{"formula": "ordered Sn0.5Si1.5GeC", "sg": "P3m1, #156", "xc": "PET-MAD-S 1.6 (machine-learned potential)", "unit cell volume (16 atoms) [Å³]": 269.8, "volume per atom [Å³]": 16.86}
{"formula": "InAlPAs", "sg": "R3m", "xc": "DFT (PBEsol)", "unit cell volume (hexagonal axes) [Å³]": 288.9, "number of formula units Z": 3}
{"formula": "Hf2ZrSiO8", "sg": "Pmm2, #25", "xc": "SevenNet-0 (machine-learned potential)", "unit cell volume (Z = 1) [Å³]": 129.4}
{"formula": "Tl5I2Br3", "sg": "C2/m, #12", "xc": "r²SCAN+rVV10", "unit cell volume [Å³]": 765.8, "number of formula units Z": 2, "volume per atom [Å³]": 38.29}
{"formula": "CuBS2", "sg": "I-42d", "xc": "DFT (PBE)", "unit cell volume [Å³]": 229.8, "number of formula units Z": 4}
{"formula": "PbSn4Te5", "sg": "I4/mmm, #139", "xc": "optB86b-vdW", "unit cell volume [Å³]": 651.8, "number of atoms in the cell": 20, "volume per atom [Å³]": 32.59}
{"formula": "LaAlPAs", "sg": "R3m, #160", "xc": "HSE06 hybrid DFT", "unit cell volume (hexagonal axes, 24 atoms) [Å³]": 697.3, "volume per atom [Å³]": 29.05}
{"formula": "BaCa2Zn3O3S3", "sg": "R3", "xc": "r2SCAN meta-GGA", "unit cell volume (hexagonal axes) [Å³]": 662.9, "number of atoms in the cell": 36}
{"formula": "Si2As2H7", "sg": "P-1", "xc": "r2SCAN meta-GGA", "unit cell volume (Z = 2) [Å³]": 358.8}
{"formula": "Ti2Te", "sg": "P63/mmc", "xc": "PET-OMat-S (machine-learned potential)", "unit cell volume (6 atoms) [Å³]": 121.6, "volume per atom [Å³]": 20.27}
{"formula": "Mo2Re2CN", "sg": "P-6m2, #187", "xc": "r2SCAN meta-GGA", "unit cell volume [Å³]": 70.32, "number of formula units Z": 1, "volume per atom [Å³]": 11.72}
{"formula": "ZnGaAsTe", "sg": "Pmn21", "xc": "r²SCAN+rVV10", "unit cell volume (8 atoms) [Å³]": 201.2, "volume per atom [Å³]": 25.15}